Simulation summary

With DFT-r2SCAN, we obtain for tetragonal AlReSi [P4/nmm, no. 129] a shear modulus of 182.2 GPa and a Young's modulus of 430 GPa.
With DFT-r2SCAN, we obtain for orthorhombic CoVGe [Pnma, no. 62] (spin polarization neglected) a shear modulus of 95 GPa and a Young's modulus of 248 GPa.
Calculations on monoclinic BeLiN [P2₁/c, no. 14] with DFT-r2SCAN yield a shear modulus of 82 GPa and a Young's modulus of 197 GPa.
With DFT-r2SCAN, we obtain for orthorhombic Ni₇Sc₃Si₅ [Fmm2, no. 42] a shear modulus of 57.7 GPa and a Young's modulus of 154 GPa.